Ni4Sb4TiZr2 (I-42m, tetragonal), calculated at 300 K
functional: r2SCAN
κL along a in a single 100 nm grain: 4.9 W/m-K
κL ∥ b (within one 100 nm grain): 4.9 W/m-K
c-axis κph within one 100 nm crystallite: 4.2 W/m-K

Cs2V4O9 (P42/m), at 600 K
functional: r2SCAN+U
κL along a in a single 100 nm grain: 1.2 W/m-K
κL ∥ b (within one 100 nm grain): 1.2 W/m-K
c-axis κph within one 100 nm crystallite: 0.49 W/m-K

Ba2GaInO5 (Imma, orthorhombic), calculated at 300 K
functional: r2SCAN
κL along a in a single 100 nm grain: 2.2 W/m-K
κL ∥ b (within one 100 nm grain): 1.1 W/m-K
c-axis κph within one 100 nm crystallite: 1.5 W/m-K

AuAsO4 (C2/c), at 300 K
functional: r2SCAN
κL along a in a single 100 nm grain: 7.3 W/m-K
κL ∥ b (within one 100 nm grain): 2.4 W/m-K
c-axis κph within one 100 nm crystallite: 6.7 W/m-K

NaS7SiY3 (P6_3, hexagonal), calculated at 600 K
functional: r2SCAN
κL along a in a single 100 nm grain: 0.95 W/m-K
κL ∥ b (within one 100 nm grain): 0.95 W/m-K
c-axis κph within one 100 nm crystallite: 1.2 W/m-K

Ba4AgCuO6 (Cmcm), at 300 K
functional: r2SCAN
κL along a in a single 100 nm grain: 2.5 W/m-K
κL ∥ b (within one 100 nm grain): 2.3 W/m-K
c-axis κph within one 100 nm crystallite: 2.2 W/m-K

P2Se (P2_1/m, monoclinic), calculated at 600 K
functional: r2SCAN+rVV10
κL along a in a single 100 nm grain: 1.7 W/m-K
κL ∥ b (within one 100 nm grain): 7.8 W/m-K
c-axis κph within one 100 nm crystallite: 0.57 W/m-K

B4MoTb (Pbam, orthorhombic), calculated at 300 K
functional: r2SCAN
κL along a in a single 100 nm grain: 11 W/m-K
κL ∥ b (within one 100 nm grain): 9.4 W/m-K
c-axis κph within one 100 nm crystallite: 12 W/m-K

Ca3Sb2 (P-3m1, trigonal), calculated at 300 K
functional: r2SCAN+rVV10
κL along a in a single 100 nm grain: 1.3 W/m-K
κL ∥ b (within one 100 nm grain): 1.3 W/m-K
c-axis κph within one 100 nm crystallite: 1.8 W/m-K

GaPSeS3 (P1), at 300 K
functional: r2SCAN
κL along a in a single 100 nm grain: 3.0 W/m-K
κL ∥ b (within one 100 nm grain): 3.1 W/m-K
c-axis κph within one 100 nm crystallite: 3.4 W/m-K

ilmenite-type NiMnO3 (R-3), at 600 K
functional: r2SCAN+U
κL along a in a single 100 nm grain: 7.3 W/m-K
κL ∥ b (within one 100 nm grain): 7.3 W/m-K
c-axis κph within one 100 nm crystallite: 6.3 W/m-K

NdB3O6 (C2/c), at 600 K
functional: r2SCAN
κL along a in a single 100 nm grain: 4.2 W/m-K
κL ∥ b (within one 100 nm grain): 1.8 W/m-K
c-axis κph within one 100 nm crystallite: 1.8 W/m-K